DFT results

monoclinic Ni$_{2}$Pt$_{3}$O$_{8}$ [C2/m] by r²SCAN+U and HSE06 => static ε$_{r}$ 9.0
SrGa2O4 [P21/c], holes by r²SCAN + spin-orbit coupling (remark: The holes are so heavy that they may hop rather than move in bands, which the calculation assumes) => thermoelectric power at 300 K and a carrier density of 1e+18 cm⁻³ 744 μV/K, thermoelectric power at 300 K and a carrier density of 1e+19 cm⁻³ 545 μV/K, thermoelectric power at 300 K and a carrier density of 1e+20 cm⁻³ 345 μV/K, thermoelectric power at 300 K and a carrier density of 1e+21 cm⁻³ 131 μV/K
GdRh [Pm-3m], (211) surface by r2SCAN => E$_{surf}$ 1.29 J m⁻²
LiAgSb2Se4 [P2/m] by r2SCAN => effective mass of electrons 0.18 m_0
corundum-type Mg$_{4}$Nb$_{2}$O$_{9}$, O self-interstitial, at the defect's most favorable μ limit by r²SCAN with HSE06 band edges => formation energy E$_{f}$ of the defect with charge +3 for a Fermi level at the top of the valence band 0.89 eV, formation energy E$_{f}$ of the defect with charge +2 for a Fermi level at the top of the valence band 1.23 eV, formation energy E$_{f}$ of the defect with charge +1 for a Fermi level at the top of the valence band 1.68 eV, formation energy E$_{f}$ of the defect with charge 0 for a Fermi level at the top of the valence band 2.85 eV, formation energy E$_{f}$ of the defect with charge -1 for a Fermi level at the top of the valence band 6.13 eV, formation energy E$_{f}$ of the defect with charge -2 for a Fermi level at the top of the valence band 8.73 eV
Li5Co3O8 [C2/m] by r²SCAN+U => magnetic moment per atom 0.00 μB per atom
Ba2Cu(BO3)2 [C2/m], at 300 K by r2SCAN => 3rd-order/2nd-order force ratio in percent for thermal displacements with classical statistics 15, four-phonon percentage of the total scattering rate of heat-carrying phonons 17, percentage contribution of tunneling to thermal conductivity 7
Li2Cr3(P2O7)2 [P-1] by r²SCAN+U => effective mass of electrons in the [10$\bar{1}$] direction 5.3 m_0, conduction-band effective mass at 6° to the b direction 16 m_0
Co3Ni4 [I4/mmm] by r2SCAN => unscreened free-carrier plasma energy ħω_p 7.01 eV, lowest of the three principal unscreened plasma energies 6.55 eV, lowest plasmon energy 11.78 eV, LSPR quality factor −ε′/ε″ (λ = 633 nm) 0.48, total solar absorptance of an opaque surface 27 %, luminous transmittance of a 10 nm thick film 19 %
orthorhombic TlClO$_{4}$ [Pnma] by r²SCAN shifted to the HSE06 gap + spin-orbit coupling => n (E ∥ a, λ = 589 nm) 1.77, refractive index along the b axis at 589 nm 1.76, real part of the refractive index for E ∥ c at 589 nm 1.77; vs experimental value: refractive index 1.6541 (at 589 nm, greatest principal value), refractive index 1.6542 (orthorhombic, at 589 nm, greatest principal value)
La3CuGeS7 [P63], electrons by HSE06 + spin-orbit coupling => highest power factor normalised by the relaxation time at 300 K 6.8 ×10¹⁰ W/(m K² s), highest power factor normalised by the relaxation time at 600 K 14 ×10¹⁰ W/(m K² s), highest power factor normalised by the relaxation time at 900 K 20 ×10¹⁰ W/(m K² s)
monoclinic Pd$_{8}$Sb$_{2}$As [C2/m] by r2SCAN (remark: metallic, and in good metals electrons carry most of the heat) => bulk-to-shear modulus ratio 5.39, v$_{l}$ 4.14 km s⁻¹, transverse wave speed c$_{T}$ 1.60 km s⁻¹, average sound velocity 1.81 km s⁻¹, Debye temperature (Θ$_{D}$) 212 K, lower limit of lattice thermal conductivity 0.63 W m-1 K-1
cubic BaSr$_{3}$F$_{8}$ [Pm$\bar{3}$m] by r2SCAN => first-neighbor distance r(Sr–F) 2.53 Å, first-neighbor distance r(Ba–F) 2.63 Å
monoclinic C$_{13}$H$_{19}$NO$_{4}$S [P2$_{1}$] by HSE06 => calculated band gap 4.87 eV
tetragonal InZnGa$_{6}$ [P4/mmm] by PET-OMat-S (machine-learned potential) (remark: without LO-TO splitting) => highest phonon wavenumber at q = 0 (without LO–TO splitting) 137 cm-1
monoclinic SrAgAu [C2/m] by r2SCAN => C$_{44}$ 22.0 GPa, C$_{55}$ 23.6 GPa, C$_{66}$ 19.5 GPa, C$_{15}$ 7.9 GPa, C$_{25}$ 15.8 GPa, C$_{35}$ 1.7 GPa
rhombohedral CoIn(BO$_{3}$)$_{2}$ [R$\bar{3}$] by r²SCAN+U => ν of the strongest IR band 1237 cm-1, IR intensity of the most intense mode 5805 km/mol, ΣI_IR 8369 km/mol, highest polar LO phonon frequency 1375 cm-1
monoclinic Ba$_{4}$MnIr$_{4}$Cu [P2/m], (0 0 1) face by r2SCAN => work function 2.69 eV
NiAl(110) on TaN(11−20) (ε-TaN structure) by r²SCAN+rVV10 => reversible work per unit area to separate the interface into two free surfaces 1.98 J m⁻², work of adhesion W$_{ad}$ (at most 2γ_metal) 1.98 J m⁻², Young's contact angle 90 deg, metal–substrate distance 1.74 Å
tetragonal K$_{2}$HgO$_{2}$(001)/cubic GaAs(110) heterointerface by r²SCAN+rVV10 with HSE06 band edges => band offset VBM(K$_{2}$HgO$_{2}$) − VBM(GaAs) 0.475 eV, band offset CBM(K$_{2}$HgO$_{2}$) − CBM(GaAs) 2.46 eV
tetragonal Fe$_{2}$Ir [I4/mmm] by r2SCAN => bulk elastic modulus 221 GPa
orthorhombic Hf$_{2}$Ti$_{2}$MoIr$_{3}$ [F222] by r2SCAN => DOS within ~0.4 eV of E$_{F}$ 0.495 states/eV per atom, alloy formation enthalpy from the I4/mmm parent compounds Ti$_{4}$MoIr$_{3}$ and Hf$_{4}$MoIr$_{3}$ 32.41 meV/atom
rhombohedral Y$_{8}$As$_{3}$PS$_{4}$ [R$\bar{3}$m] by r2SCAN => Y 4d electron count per atom (filled states) 2.0, As 4s electron count per atom (filled states) 1.5, As 4s-band center vs. E$_{F}$ (occupied states) -11.45 eV, As 4p electron count per atom (filled states) 3.9, As 4p-band center vs. E$_{F}$ (occupied states) -3.28 eV, P 3p electron count per atom (filled states) 4.0
K2Ag4S3 [C2/m], Cl on S's site, site 4i at 0.35 0 0.46, in the growth that favours it most by r²SCAN with HSE06 band edges => formation energy E$_{f}$ of the defect with charge +1 for a Fermi level at the top of the valence band 0.65 eV, formation energy E$_{f}$ of the defect with charge 0 for a Fermi level at the top of the valence band 1.50 eV, formation energy E$_{f}$ of the defect with charge -1 for a Fermi level at the top of the valence band 2.53 eV
ZrVSi2O7 [C2] by r²SCAN+U => bulk elastic modulus 158 GPa
cubic ZrRu(110)/orthorhombic Ag$_{2}$O$_{3}$(010) by r²SCAN+rVV10 (remark: this method failed a lab check: work of separation) => work per unit area to separate the interface into two free surfaces 9.09 J m⁻²
lacunar spinel GaV$_{4}$Se$_{8}$ [F$\bar{4}$3m] by PBEsol => E$_{form}$ -0.75 eV/atom
rhombohedral AuSnS$_{2}$ [R$\bar{3}$m] by r²SCAN+rVV10 => Au 5d electron count per atom (filled states) 9.5, Au 5d-band center vs. E$_{F}$ (occupied states) -3.95 eV, Sn 5s electron count per atom (filled states) 1.6, Sn 5s-band center vs. E$_{F}$ (occupied states) -6.71 eV, Sn 5p electron count per atom (filled states) 1.8, S 3p electron count per atom (filled states) 4.6
hexagonal YZn$_{3}$N$_{3}$ [P6$_{3}$/mmc] by PET-OMat-S+D3(BJ) (machine-learned potential) => E$_{form}$ -0.59 eV/atom
trigonal Na$_{3}$InCl$_{6}$ [P$\bar{3}$1c] by HSE06 => calculated band gap 5.39 eV
cubic CuNi$_{5}$S$_{8}$ [F$\bar{4}$3m] by r²SCAN + spin-orbit coupling => orbital moment per Cu atom (M ∥ a) 0.006 μB
triclinic CdSn$_{2}$F$_{6}$·6H$_{2}$O [P$\bar{1}$] by r²SCAN+rVV10 => zz component of the Cd electric-field-gradient tensor in its principal axis system 4.11 ×10²¹ V/m², quadrupole asymmetry parameter for cadmium 0.89, zz component of the Sn electric-field-gradient tensor in its principal axis system -25.8 ×10²¹ V/m², quadrupole asymmetry parameter for tin 0.10